According to r2SCAN with HSE06 band edges, Ti on Ta's site in Ta3N5 (Cmcm) (site 4c at 0 0.2 0.25, in equilibrium with the phases into which the crystal would decompose) has a formation energy in the +3 charge state with the Fermi level at the valence band maximum of -0.52 eV, a formation energy in the +2 charge state with the Fermi level at the valence band maximum of 0.57 eV, a formation energy in the +1 charge state with the Fermi level at the valence band maximum of 1.92 eV, a formation energy in the -1 charge state with the Fermi level at the valence band maximum of 2.90 eV and a formation energy in the -2 charge state with the Fermi level at the valence band maximum of 5.58 eV.
At the HSE level, CrOCl (Pmmn) shows a calculated electronic band gap of 3.29 eV. In the lab, it shows a band gap of 2.8 eV.